Calculated properties

formula  symmetry  theory  result
CaBi2S3O  Cm  r2SCAN  cell volume V (14 atoms) 350.6 Å³
Sr6RhAu3  P21/c  r2SCAN  volume of the conventional unit cell (Z = 2) 686.8 Å³
ScIn2GaO6  R3, rhombohedral  PBE  unit cell volume (hexagonal axes) 360.3 Å³; number of formula units Z 3
TaMoN2  P6_3/mmc, hexagonal  r2SCAN+SOC  unit cell volume (Z = 2) 83.14 Å³
Co2NCl  P-4m2, tetragonal  PET-OMat-S (machine-learned potential)  unit cell volume 52.23 Å³; number of formula units Z 1
PaPd6Sn  Fm-3m, cubic  r2SCAN  unit cell volume (32 atoms) 535.7 Å³
MnPdSi  P-62m  PBE  cell volume V (9 atoms) 127.1 Å³
AgIn5Se8  P-42m, tetragonal  PBEsol  cell volume (14 atoms) 387.7 Å³; volume per atom 27.69 Å³
YMnGe  Pnma, orthorhombic  r2SCAN  volume of the conventional unit cell (Z = 4) 240.2 Å³
LiH2PO4  P2/c, monoclinic  r2SCAN+D4  conventional cell volume (Z = 2) 150.9 Å³
C4H9Cl2N3Pt  C2/c  r2SCAN+rVV10  unit cell volume 1655 Å³; number of atoms in the cell 152
TiSnS2Se2  C2/m, monoclinic  r2SCAN+rVV10  unit cell volume 274.2 Å³; number of atoms in the cell 12
monoclinic Cd3TeO6  -  HSE06  unit cell volume (Z = 2) 251.2 Å³
BiInSe3  P2_1/m, monoclinic  PET-OMat-S (machine-learned potential)  unit-cell volume 294.6 Å³; number of atoms in the cell 10
LiSr3NbO6  R-3c, rhombohedral  r2SCAN  conventional cell volume (hexagonal axes) 929.3 Å³; number of atoms in the cell 66; volume per atom 14.08 Å³
wurtzite CdTe  P6_3mc, hexagonal  bond-order (force field)  unit cell volume (Z = 2) 136.4 Å³